Hf5Mn4Fe (P4/mmm, tetragonal)
functional: HISS
remark: doubtful: it relaxed to a cell whose proportions differ from the given one's by over 8%; other calculations of this phase find no net moment
total spin moment: 9.66 μB/formula unit

CrMnRuIn (F-43m)
functional: r2SCAN meta-GGA
total spin moment: 0.19 μB/formula unit

Hf4Zr4Ir4Co3Ni (P-43m, cubic)
functional: r2SCAN meta-GGA
remark: not the ground state
total spin moment: 5.64 μB/formula unit

Ti2Ta4Nb5 (P-1, triclinic)
functional: r2SCAN meta-GGA
total spin moment: 0.00 μB/formula unit

Ca5SiSb2 (R-3m)
functional: r2SCAN meta-GGA
total spin moment: 0.00 μB/formula unit

Mn6Ga2SnSi3 (Cmmm, orthorhombic)
functional: PBEsol+SOC
remark: another spin order may be lower
total spin moment: 10.06 μB/formula unit

NaCl-type chromium monocarbide
functional: DFT-LDA
total spin moment: 0.00 μB/formula unit

Ba(OH)2 (barium hydroxide) (Pnma, orthorhombic)
functional: r2SCAN+rVV10
total spin moment: 0.00 μB/formula unit